DFT results

## Nb2O5–Ta2O5–GeO2 glass (49.1 mol% Nb2O5, 36.1 mol% Ta2O5, 14.8 mol% GeO2)
r2SCAN results
remark: a learned potential made the glass
ε_s: 21.011

## ErMoO4F (P21/c)
r2SCAN results
remark: 4f levels left out
E above hull: 0.0 meV per atom
ρ: 6.04 g/cm3

## film of rhombohedral ZnSnF6(11-20) on orthorhombic BaTiO3(100), coincidence cell 2
r2SCAN+rVV10 results
ideal work of separation (W_sep): 0.800 J/m2
minimum distance across the interface d_min: 1.83 Å
interfacial dipole: 1.17 eV

## PdB2O4 (I-42d, tetragonal), nitrogen on the oxygen site (NO), 16e site at (0.07, 0.66, 0.25), most favorable growth conditions for the defect
r2SCAN with HSE06 band edges results
midgap formation energy: 3.28 eV